First-principles data

* BaScTe3 (space group Pnma, #62): r2SCAN+rVV10 free-carrier plasma frequency 1.99 eV, v_F,rms 3.29 ×10⁵ m/s, ρ_0 × λ 43.3 ×10⁻¹⁶ Ω m², smallest principal plasma frequency 1.47 eV, ω_p,max 2.67 eV, product of bulk resistivity and mean free path (ρ_0λ) along the optimal axis 24.4 ×10⁻¹⁶ Ω m²
* trigonal yttrium oxyfluoride, Ru in an interstitial position: DD-RSH-CAM (remark: further charges may be stable) donor level (+/0) above E_v 5.89 eV, donor level (+/0) below E_c 2.64 eV
* USnTe (space group P4/nmm, #129): r2SCAN+rVV10 free-carrier plasma frequency 2.18 eV, v_F,rms 2.28 ×10⁵ m/s, ρ_0 × λ 28.1 ×10⁻¹⁶ Ω m², smallest principal plasma frequency 1.02 eV, ω_p,max 2.57 eV, product of bulk resistivity and mean free path (ρ_0λ) along the optimal axis 19.9 ×10⁻¹⁶ Ω m²
* HgCdS2 (space group R-3m, #166): r2SCAN+rVV10 mean Bader basin volume V_Bader of Hg 32.5 Å3, mean Bader basin volume V_Bader of Cd 16.9 Å3, mean Bader basin volume V_Bader of S 27.2 Å3
* In4N2PSb (space group Amm2, #38), substitutional Te impurity at the Sb site, on 1 of 4 sublattice sites: PET-OMat-S (machine-learned potential) substitutional energy -0.60 eV
* VCr2Ge (space group Ama2, #40): DFT-r2SCAN 11 component of the elastic stiffness tensor in Voigt notation 320 GPa, 12 component of the elastic stiffness tensor in Voigt notation 29.1 GPa, 13 component of the elastic stiffness tensor in Voigt notation 25.4 GPa, 22 component of the elastic stiffness tensor in Voigt notation 271 GPa, 23 component of the elastic stiffness tensor in Voigt notation 45.8 GPa, 33 component of the elastic stiffness tensor in Voigt notation 283 GPa
* La3Ir2Pd2Ge4 (space group Immm, #71): DFT-r2SCAN ħω_p (intraband, unscreened) 2.78 eV, minimum Drude plasma frequency over polarization directions 2.29 eV, energy of the lowest plasmon mode 13.12 eV, solar absorptance α_s (opaque) 51 %, T_lum (film thickness 10 nm) 35 %, width of the energy range where the principal components of Re ε differ in sign 0.00 eV
* Ni2PtSe4 (space group Fd-3m, #227): DFT-r2SCAN E_form -0.32 eV atom⁻¹